Computed values

With r²SCAN, we obtain for Cu2Ag3Al4 (Fmm2, No. 42) a volume of the unit cell of 540.3 Å³ and a number of atoms in the cell of 36.

With r²SCAN, we obtain for CaScNi4 (F-43m, No. 216) a volume of the unit cell of 339.1 Å³ and a number of formula units Z of 4.

With r2SCAN+SOC, we obtain for Ba2SrCaAg (P4/mmm, No. 123) a volume of the unit cell (Z = 1) of 258.5 Å³.

With HSE06+D3, we obtain for carbon tetrabromide (CBr4) (I-42m, No. 121) a volume of the unit cell (10 atoms) of 335.0 Å³ and a volume per atom of 33.50 Å³.

With Buckingham (force field), we obtain for titanium dioxide (TiO2) (P6_3/mmc, No. 194) a volume of the unit cell (12 atoms) of 306.0 Å³ and a volume per atom of 25.50 Å³.

Calculations on HfN (P63/mmc) with PBEsol yield a volume of the unit cell (4 atoms) of 45.34 Å³.

Calculations on CoPt3Se6 (R-3) with PET-OMat-S (machine-learned potential) yield a volume of the unit cell (hexagonal axes, 30 atoms) of 624.7 Å³ and a volume per atom of 20.82 Å³.

Calculations on V2MoO8 (Cmm2, No. 35) with r²SCAN yield a volume of the unit cell (22 atoms) of 285.9 Å³ and a volume per atom of 13.00 Å³.